Calculated properties

| crystal | symmetry | experimental value | method | result |
|---|---|---|---|---|
| Fr$_2$Cu$_3$SnF$_{12}$ | R-3m, No. 166 | - | r2SCAN shifted to the HSE06 gap | static refractive index n(0) 1.50; optical dielectric constant 2.24; refractive index at 589 nm 1.51; optical anisotropy Δn in the long-wavelength limit 0.066; birefringence Δn at 589 nm 0.074; V-number 63 |
| MnF5 | Pbcm | - | r2SCAN+U+rVV10 shifted to the HSE06 gap | static refractive index n(0) 1.91; optical dielectric constant 3.64; refractive index at 589 nm 2.11; optical anisotropy Δn in the long-wavelength limit 0.186; birefringence Δn at 589 nm 0.239; direct absorption onset at α = 1 μm⁻¹ 2.28 eV |
| Ca$_2$MnVO$_7$ | Cm, No. 8 | - | r2SCAN+U shifted to the HSE06 gap | static refractive index n(0) 1.96; optical dielectric constant 3.82; refractive index at 589 nm 2.02; optical anisotropy Δn in the long-wavelength limit 0.106; birefringence Δn at 589 nm 0.114; V-number 19 |
| CdO | P4$_2$/mnm, No. 136 | CdO (NaCl type, Fm-3m): refractive index 2.49 (average over various wavelengths); CdO (cubic, Fm-3m): electronic permittivity 5.3 | r2SCAN shifted to the HSE06 gap | static refractive index n(0) 2.26; optical dielectric constant 5.12; refractive index at 589 nm 2.13; optical anisotropy Δn in the long-wavelength limit 0.184; birefringence Δn at 589 nm 0.067; direct absorption onset at α = 1 μm⁻¹ 1.12 eV |
| BaAu$_2$P$_4$ | Fddd, No. 70 | - | r2SCAN shifted to the HSE06 gap | static refractive index n(0) 3.39; optical dielectric constant 11.5; refractive index at 589 nm 4.21; optical anisotropy Δn in the long-wavelength limit 0.561; birefringence Δn at 589 nm 0.922; direct absorption onset at α = 1 μm⁻¹ 1.31 eV |
| SbNSe | P2$_1$/c, No. 14 | - | r2SCAN+rVV10 shifted to the HSE06 gap | static refractive index n(0) 2.50; optical dielectric constant 6.26; refractive index at 589 nm 2.99; optical anisotropy Δn in the long-wavelength limit 0.425; birefringence Δn at 589 nm 0.911; direct absorption onset at α = 1 μm⁻¹ 2.18 eV |
| K2TlAlO4 | I-4 | - | r2SCAN shifted to the HSE06 gap | static refractive index n(0) 1.80; optical dielectric constant 3.25; refractive index at 589 nm 1.86; optical anisotropy Δn in the long-wavelength limit 0.058; birefringence Δn at 589 nm 0.058; V-number 17 |
| LiMgHgF6 | C2/c | - | r2SCAN shifted to the HSE06 gap | static refractive index n(0) 2.20; optical dielectric constant 4.85; optical anisotropy Δn in the long-wavelength limit 0.309; birefringence Δn at 589 nm 1.274; direct absorption onset at α = 1 μm⁻¹ 1.58 eV |
| Fe(BF$_4$)$_3$ | P6$_3$/m, No. 176 | - | r2SCAN+U+rVV10 shifted to the HSE06 gap | static refractive index n(0) 1.45; optical dielectric constant 2.10; refractive index at 589 nm 1.47; optical anisotropy Δn in the long-wavelength limit 0.024; birefringence Δn at 589 nm 0.027; V-number 33 |
| Li$_2$ThTe$_3$ | C2/m, No. 12 | - | r2SCAN+rVV10 shifted to the HSE06 gap | static refractive index n(0) 2.79; optical dielectric constant 7.81; refractive index at 589 nm 3.25; optical anisotropy Δn in the long-wavelength limit 0.077; birefringence Δn at 589 nm 0.108; direct absorption onset at α = 1 μm⁻¹ 2.36 eV |
| Pb$_2$CoNpO$_8$ | Cmmm, No. 65 | - | r2SCAN shifted to the HSE06 gap | static refractive index n(0) 2.46; optical dielectric constant 6.05; refractive index at 589 nm 2.91; optical anisotropy Δn in the long-wavelength limit 0.300; birefringence Δn at 589 nm 0.461; direct absorption onset at α = 1 μm⁻¹ 1.92 eV |
| NaSrP | P-62m | - | r2SCAN+rVV10 shifted to the HSE06 gap | static refractive index n(0) 2.61; optical dielectric constant 6.79; refractive index at 589 nm 3.07; optical anisotropy Δn in the long-wavelength limit 0.023; birefringence Δn at 589 nm 0.198; direct absorption onset at α = 1 μm⁻¹ 2.08 eV |
| CaSbO2Br | P21/m | - | r2SCAN shifted to the HSE06 gap | static refractive index n(0) 1.98; optical dielectric constant 3.90; refractive index at 589 nm 2.03; optical anisotropy Δn in the long-wavelength limit 0.102; birefringence Δn at 589 nm 0.117; V-number 26 |
| MnPd$_3$O$_8$ | R-3m, No. 166 | - | r2SCAN shifted to the HSE06 gap | static refractive index n(0) 2.64; optical dielectric constant 6.97; refractive index at 589 nm 2.85; optical anisotropy Δn in the long-wavelength limit 0.056; birefringence Δn at 589 nm 0.061; V-number 9.4 |
| C$_{21}$H$_{48}$N$_3$NaZn | P1, No. 1 | - | r2SCAN+rVV10 shifted to the HSE06 gap | static refractive index n(0) 1.60; optical dielectric constant 2.56; refractive index at 589 nm 1.62; optical anisotropy Δn in the long-wavelength limit 0.040; birefringence Δn at 589 nm 0.049; V-number 39 |
| Tl$_3$SmAc$_2$Se$_6$ | C2/m, No. 12 | - | r2SCAN+rVV10 shifted to the HSE06 gap | static refractive index n(0) 2.65; optical dielectric constant 7.01; refractive index at 589 nm 2.90; optical anisotropy Δn in the long-wavelength limit 0.016; birefringence Δn at 589 nm 0.028; direct absorption onset at α = 1 μm⁻¹ 2.83 eV |